Calculated properties

Calculations on AlInTiSc (I4/mmm) (lattice parameters set to ZrScInAl values) with PBEsol+DMFT yield a Sommerfeld parameter γ of 29.616 mJ/(mol K²).

Calculations on a (100) film of RuCoNiAl (about 7 Å thick) with PBEsol+DMFT yield a Sommerfeld parameter γ of 37.292 mJ/(mol K²).

With PBEsol+DMFT, we obtain for NiCo2Nb (P4/mmm) a Sommerfeld parameter γ of 22.112 mJ/(mol K²).

With PBEsol+DMFT, we obtain for Ca3Cr2O7 (I4/mmm) (remark: not the ground state) a Sommerfeld parameter γ of 94.19 mJ/(mol K²).